Crystal & Space group & System & Theory & Remark & Result \\
\hline
CuPt-ordered In2AsP & R3m & Mg on In's site, site 3a at 0 0 0.5 & HSE & - & acceptor level (0/-1) above Ev 0.02 eV; acceptor level (0/-1) below Ec 0.81 eV \\
BN & F-43m & Be on B's site next to C on N's site & PBE0 & - & acceptor level (0/-1) above Ev 1.81 eV; double acceptor level (-1/-2) above Ev 3.65 eV \\
baddeleyite-type hafnium(IV) oxide & - & Si-Ta pair (Si_Hf–Ta_Hf) & r²SCAN & some electrons of Si_Hf–Ta_Hf(-2) may be the host's own; some electrons of Si_Hf–Ta_Hf(-3) may be the host's own & triple acceptor level (-2/-3) above Ev 4.66 eV \\
antiperovskite Ca3SnO & - & N substitutional on Sn (N_Sn) & DD-RSH-CAM & - & donor level (+1/0) above Ev 0.19 eV; donor level (+1/0) below Ec 0.00 eV \\
boron subarsenide & R-3m, no. 166 & Sn substitutional on As (Sn_As) & r2SCAN with HSE06 band edges & further charges may be stable & acceptor level (0/-1) above Ev 1.27 eV; acceptor level (0/-1) below Ec 2.13 eV \\
Sr2GaSiP & P21/m, no. 11 & vacancy on the P sublattice (V_P) & HSE & further charges may be stable & donor level (+1/0) above Ev 0.43 eV; donor level (+1/0) below Ec 0.01 eV \\
HgZnSe2 & Pna21 & Hg vacancy & r2SCAN+rVV10 with HSE06 band edges & further charges may be stable & transition level (+2/0) above Ev 0.18 eV; transition level (+2/0) below Ec 0.89 eV; double acceptor level (-1/-2) above Ev 0.43 eV; double acceptor level (-1/-2) below Ec 0.64 eV \\
MgAl2SiN4 & I-42m, no. 121 & Li substitutional on Mg (Li_Mg) & r2SCAN with HSE06 band edges & further charges may be stable & acceptor level (0/-1) above Ev 1.39 eV; acceptor level (0/-1) below Ec 3.10 eV \\
amorphous ZrSiO4 & - & Ag in an interstitial position (Ag_i), mean over sites & r²SCAN & the same calculation in HSE06 failed its lab check; a learned potential made the glass & double donor level (+2/+1) above Ev 0.05 eV; donor level (+1/0) above Ev 3.78 eV; acceptor level (0/-1) above Ev 3.70 eV; transition level (+1/-1) above Ev 3.74 eV \\
CsYCdSe3 & Cmcm, no. 63 & Co substitutional on Y (Co_Y) & r2SCAN+rVV10 with HSE06 band edges & - & transition level (+2/0) above Ev 0.16 eV; transition level (+2/0) below Ec 2.98 eV; acceptor level (0/-1) above Ev 1.01 eV; acceptor level (0/-1) below Ec 2.13 eV; double acceptor level (-1/-2) above Ev 2.50 eV; double acceptor level (-1/-2) below Ec 0.63 eV \\
Ag10Si4O13 & P-1, no. 2 & P substitutional on Si (P_Si), site 2i at 0.07 0.97 0.25 & HSE & - & donor level (+1/0) above Ev 1.58 eV; donor level (+1/0) below Ec 0.05 eV \\
Ca2AgBiS4 & Fmm2, no. 42 & F substitutional on S (F_S), site 8c at 0 0.25 0.47 & r2SCAN with HSE06 band edges & - & donor level (+1/0) above Ev 1.31 eV; donor level (+1/0) below Ec 0.00 eV \\